We ran r²SCAN on BaMg9Zn3 (space group C2/m) (remark: metallic, and in good metals electrons carry most of the heat) and found that its Pugh's ratio B/G is 1.47, its vl is 4.95 km/s, its S-wave velocity VS is 2.96 km/s, its Debye velocity is 3.27 km/s, its Debye temperature is 346 K and its minimum lattice thermal conductivity κ_min is 0.76 W/(m·K).
We ran r²SCAN on a Ba2PdO3(110) slab (space group Immm) (terminated by Ba2PdO2 over O, from the bulk band edges) and found that its surface ionisation energy is 2.87 eV.
We ran r²SCAN on Zr4PdSi4 (space group C2/m) and found that its crystallographic density Dx is 6.225 g/cc, its mean distance to the closest neighbouring atom is 2.559 Å, its lattice parameter along the a axis is 9.891 Å, its lattice constant b is 3.811 Å, its length of lattice vector c is 8.770 Å and its β (conventional cell) is 109.7 degrees.
We ran M06-SX on ordered ZnIn0.5Ga1.5O4 (space group R-3m) and found that its calculated bandgap is 4.18 eV.
We ran r²SCAN on YbMgF4 (space group C2/c) and found that its NN Mg–F separation is 1.93 Å and its NN Yb–F separation is 2.32 Å.
We ran r²SCAN on Ta2V3Si (space group P63/mmc) and found that its CIELAB lightness L* is 81, its a* (CIELAB colour) is 3, its CIELAB b* is 1 and its C* (CIELAB color) is 3.
We ran r²SCAN on S substituting for Br (next to 2 Tl) in Cs2Tl3Br5 (space group C2/m) (1 in 15) and found that its total magnetic moment per cell is 1 Bohr magnetons and its largest single-site spin moment (m_max) is 0.428 Bohr magnetons.
When MgTaCo2 (space group P4/mmm) (+0.8% biaxial strain in the (001) plane) is calculated with MS-B86bl, the calculated bandgap is 0.00 eV.
We ran r²SCAN on NiGaSb (space group F-43m) and found that its cell volume per atom is 17.6 Å^3/atom.
When Y2CuAgGa2 (space group P3m1) is calculated with r²SCAN, the unscreened Drude plasma frequency ħω_p is 3.74 eV, the minimum Drude plasma frequency over polarization directions is 3.47 eV, the lowest volume plasmon energy Ep is 7.66 eV, the negative of the ratio of the real to the imaginary part of the permittivity at 633 nm is 0.44, the percentage of solar radiation absorbed by an opaque slab is 42 % and the T_lum (film thickness 10 nm) is 35 %.
We ran PBEsol+SOC on SrAu3In3 (space group Pmmn) and found that its rms Fermi velocity √⟨v_F²⟩ is 0.68 ×10⁶ m/s, its ħω_ln is 7.5 meV, its root-mean-square phonon energy ħω_2 weighted by electron–phonon coupling is 9.9 meV, its λ⟨ω²⟩ is 40 meV², its λ-weighted median phonon energy is 6.7 meV and its energy of the highest-frequency phonon mode is 20 meV.
When the point defect V_Cu in cuprite (cuprous oxide) is calculated with HSE06 (remark: the host may rearrange around v_Cu(0)), the total magnetic moment in charge state 0 is 1 Bohr magnetons.